Crystal, Functional, Metal–substrate distance [angstrom]
Cu(001) on ZrO2(111) (baddeleyite structure), r2SCAN+rVV10, 1.82
Mo(110) on LiTaO3(10−10) (lithium niobate structure), r2SCAN+rVV10, 1.55
rhodium(111) bonded to α-cristobalite-type silica(001), r2SCAN+rVV10, 1.74
nickel(111) bonded to zinc fluoride (110), r2SCAN+rVV10, 1.91
NiAl(110) on ZrO2(100) (polar orthorhombic hafnia structure), r2SCAN+rVV10, 1.69
Pd(111) on BiOCl(001) (matlockite structure), r2SCAN+rVV10, 2.58
titanium aluminide (101) bonded to magnesium aluminate (001), r2SCAN+rVV10, 2.09
Re(0001) on CaF2(111) (fluorite structure), r2SCAN+rVV10, 2.46
osmium(0001) bonded to baddeleyite-type zirconia(−111), r2SCAN+rVV10, 1.94
silver(111) bonded to K-terminated potassium magnesium fluoride (001), r2SCAN+rVV10, 3.22
Pd(111) on Ga2O3(01−12) (corundum structure), r2SCAN+rVV10, 2.06
CuAu(101) bonded to tungsten trioxide (010), r2SCAN+rVV10, 1.42
Co(0001) on PtSi(111) (MnP structure), r2SCAN+rVV10, 1.81
Nb(110) on NaTaO3(001) (orthorhombic perovskite structure), r2SCAN+rVV10, 1.30
nickel(111) bonded to antimony trioxide (100), r2SCAN+rVV10, 2.05
Ag(001) on LaOCl(001) (matlockite structure), r2SCAN+rVV10, 2.78
yttrium(0001) bonded to zinc blende-type silicon carbide (110), r2SCAN+rVV10, 1.97
niobium(110) bonded to dinickel silicide (100), r2SCAN+rVV10, 1.73
ruthenium(0001) bonded to platinum silicide (011), r2SCAN+rVV10, 1.77
Re(0001) on Y2SiO5(001) (X2 oxyorthosilicate structure), r2SCAN+rVV10, 1.51
palladium(001) bonded to tin dioxide (100), r2SCAN+rVV10, 1.63
Ag(111) on PbF2(110) (fluorite structure), r2SCAN+rVV10, 2.79
Ag(001) on HfO2(100) (polar orthorhombic hafnia structure), r2SCAN+rVV10, 2.09
cobalt(0001) bonded to corundum-type indium oxide (11−20), r2SCAN+rVV10, 1.51